CoFeTiSc (F-43m) | r²SCAN | average Bader volume of Sc 9.9 Å^3 | average Bader volume of Ti 10.7 Å^3 | average Bader volume of Fe 17.8 Å^3 | average Bader volume of Co 17.8 Å^3
Ir<sub>3</sub>Zr<sub>5</sub> (P6<sub>3</sub>/mcm) | r²SCAN | average Bader volume of Zr 15.0 Å^3 | average Bader volume of Ir 26.5 Å^3
BaGe<sub>2</sub>Te<sub>4</sub> (I4/m) | r2SCAN+rVV10 | average Bader volume of Ba 32.1 Å^3 | average Bader volume of Ge 20.7 Å^3 | average Bader volume of Te 42.1 Å^3
SnCdCs<sub>2</sub>F<sub>6</sub> (P4/mmm) | r²SCAN | average Bader volume of Cs 33.9 Å^3 | average Bader volume of Cd 14.4 Å^3 | average Bader volume of Sn 18.2 Å^3 | average Bader volume of F 15.9 Å^3
Ta<sub>5</sub>Sr<sub>2</sub>O<sub>9</sub> (P4/mmm) | r²SCAN | average Bader volume of Sr 16.8 Å^3 | average Bader volume of Ta 11.8 Å^3 | average Bader volume of O 12.6 Å^3
Al<sub>3</sub>K<sub>2</sub>CsF<sub>12</sub> (R-3m) | r²SCAN | average Bader volume of Cs 29.7 Å^3 | average Bader volume of K 23.5 Å^3 | average Bader volume of Al 3.1 Å^3 | average Bader volume of F 15.0 Å^3
SnBa<sub>4</sub>TeBr<sub>2</sub> (P2/m) | r2SCAN+rVV10 | average Bader volume of Ba 31.7 Å^3 | average Bader volume of Sn 60.6 Å^3 | average Bader volume of Te 56.0 Å^3 | average Bader volume of Br 44.1 Å^3
PdBa<sub>2</sub>PoO<sub>6</sub> (Fm-3m) | r²SCAN | average Bader volume of Ba 22.5 Å^3 | average Bader volume of Pd 11.2 Å^3 | average Bader volume of Po 13.4 Å^3 | average Bader volume of O 13.0 Å^3
Ru<sub>2</sub>TlO<sub>8</sub> (C2/m) | r²SCAN | average Bader volume of Tl 26.3 Å^3 | average Bader volume of Ru 11.3 Å^3 | average Bader volume of O 16.7 Å^3
GaCr<sub>2</sub>V<sub>4</sub> (R-3m) | r²SCAN | average Bader volume of V 12.5 Å^3 | average Bader volume of Cr 14.0 Å^3 | average Bader volume of Ga 16.6 Å^3
AlAu<sub>2</sub>MgBa (I-4m2) | r²SCAN | average Bader volume of Ba 26.9 Å^3 | average Bader volume of Mg 7.0 Å^3 | average Bader volume of Au 36.9 Å^3 | average Bader volume of Al 13.0 Å^3
C12H9NO3 (P-1) | r2SCAN+rVV10 | average Bader volume of C 10.9 Å^3 | average Bader volume of H 5.8 Å^3 | average Bader volume of O 16.1 Å^3 | average Bader volume of N 6.7 Å^3
PtFe<sub>2</sub>Ti (P4/mmm) | r²SCAN | average Bader volume of Ti 9.3 Å^3 | average Bader volume of Fe 12.3 Å^3 | average Bader volume of Pt 20.3 Å^3
BaSeS2 (P-421m) | r2SCAN+rVV10 | average Bader volume of Ba 25.2 Å^3 | average Bader volume of Se 24.0 Å^3 | average Bader volume of S 26.2 Å^3
Y2AgAu6 (C2/m) | r²SCAN | average Bader volume of Y 13.9 Å^3 | average Bader volume of Ag 17.9 Å^3 | average Bader volume of Au 22.4 Å^3
Cu<sub>2</sub>CsAtCl<sub>2</sub> (P2<sub>1</sub>/m) | r2SCAN+rVV10 | average Bader volume of Cs 36.7 Å^3 | average Bader volume of Cu 13.8 Å^3 | average Bader volume of At 45.2 Å^3 | average Bader volume of Cl 29.5 Å^3
ZnRhRuHf (Pmmm) | r²SCAN | average Bader volume of Hf 12.1 Å^3 | average Bader volume of Ru 18.1 Å^3 | average Bader volume of Rh 18.0 Å^3 | average Bader volume of Zn 11.9 Å^3
CrLiCs<sub>2</sub>I<sub>6</sub> (P-3m1) | r2SCAN+U+rVV10 | average Bader volume of Cs 40.3 Å^3 | average Bader volume of Li 3.9 Å^3 | average Bader volume of Cr 11.7 Å^3 | average Bader volume of I 47.8 Å^3
In<sub>4</sub>RhY (Cmcm) | r²SCAN | average Bader volume of Y 17.9 Å^3 | average Bader volume of Rh 22.1 Å^3 | average Bader volume of In 23.9 Å^3
TiCuBaSe<sub>3</sub> (Cmcm) | r²SCAN | average Bader volume of Ba 26.0 Å^3 | average Bader volume of Cu 13.3 Å^3 | average Bader volume of Ti 11.3 Å^3 | average Bader volume of Se 29.7 Å^3
C<sub>13</sub>H<sub>10</sub>AgF<sub>3</sub>N<sub>4</sub>O<sub>3</sub>S (P-1) | r2SCAN+rVV10 | average Bader volume of Ag 21.0 Å^3 | average Bader volume of C 9.4 Å^3 | average Bader volume of O 17.8 Å^3 | average Bader volume of N 13.8 Å^3 | average Bader volume of H 6.2 Å^3 | average Bader volume of S 4.8 Å^3
SnCdAsP (R3m) | r2SCAN+rVV10 | average Bader volume of Cd 22.0 Å^3 | average Bader volume of Sn 24.8 Å^3 | average Bader volume of As 32.1 Å^3 | average Bader volume of P 28.1 Å^3
ZrKS<sub>2</sub>F (P2<sub>1</sub>/m) | r²SCAN | average Bader volume of K 20.7 Å^3 | average Bader volume of Zr 12.0 Å^3 | average Bader volume of S 32.7 Å^3 | average Bader volume of F 17.0 Å^3
Sn<sub>2</sub>SbSe (P4/mmm) | r2SCAN+rVV10 | average Bader volume of Sn 24.4 Å^3 | average Bader volume of Sb 31.3 Å^3 | average Bader volume of Se 30.0 Å^3
Au<sub>6</sub>CuMg<sub>3</sub> (P2<sub>1</sub>/m) | r²SCAN | average Bader volume of Mg 5.6 Å^3 | average Bader volume of Cu 12.3 Å^3 | average Bader volume of Au 23.2 Å^3
perovskite CrTlO<sub>3</sub> | r2SCAN+U | average Bader volume of Tl 14.7 Å^3 | average Bader volume of Cr 7.5 Å^3 | average Bader volume of O 11.1 Å^3
MnCr<sub>3</sub> (P4/mmm) | r²SCAN | average Bader volume of Cr 13.4 Å^3 | average Bader volume of Mn 13.7 Å^3
CsGa2P5O16 (Pc) | r²SCAN | average Bader volume of Cs 36.4 Å^3 | average Bader volume of Ga 6.7 Å^3 | average Bader volume of P 2.8 Å^3 | average Bader volume of O 15.6 Å^3
Ti2Cu2Zn (Cmmm) | r²SCAN | average Bader volume of Ti 11.5 Å^3 | average Bader volume of Cu 14.5 Å^3 | average Bader volume of Zn 17.2 Å^3
Ti<sub>6</sub>Rb<sub>2</sub>O<sub>13</sub> (C2/m) | r²SCAN | average Bader volume of Rb 23.5 Å^3 | average Bader volume of Ti 7.1 Å^3 | average Bader volume of O 13.9 Å^3
BaCu<sub>2</sub>As<sub>2</sub>O<sub>8</sub> (P2<sub>1</sub>/c) | r²SCAN | average Bader volume of Ba 25.0 Å^3 | average Bader volume of Cu 10.6 Å^3 | average Bader volume of As 7.7 Å^3 | average Bader volume of O 15.1 Å^3
Ir<sub>6</sub>Zr<sub>5</sub>Sc (C2/m) | r²SCAN | average Bader volume of Sc 9.4 Å^3 | average Bader volume of Zr 12.6 Å^3 | average Bader volume of Ir 23.1 Å^3